Simulation summary

Cs2H2S (space group C2/c, #15) by PET-MAD-S 1.6 (machine-learned potential) -> cell volume (20 atoms) 558.1 Å³
YPb3 (space group Pm-3m) by DFT (PBEsol) -> conventional cell volume (Z = 1) 111.0 Å³
NbP (space group P-6m2, #187) by DFT (PBEsol) -> unit cell volume (2 atoms) 31.14 Å³
Rb4LiH5 (space group R-3m, #166) by PET-MAD-S 1.6+D3(BJ) (machine-learned potential) -> unit cell volume (hexagonal axes) 655.3 Å³, number of formula units Z 3
La2Th2UO10 (space group R-3m, #166) by DFT (r2SCAN) -> unit cell volume (hexagonal axes) 653.4 Å³, number of atoms in the cell 45
NbRe2S2Se4 (space group P3m1, #156) by BEEF-vdW -> cell volume (Z = 1) 197.7 Å³, volume per atom 21.97 Å³
GaHCl (space group I4/mmm, #139) by WC -> unit cell volume 293.0 Å³, number of formula units Z 4
Mo4NiGaS8 (space group F-43m, #216) by DFT (r2SCAN) -> volume of the conventional unit cell (56 atoms) 969.2 Å³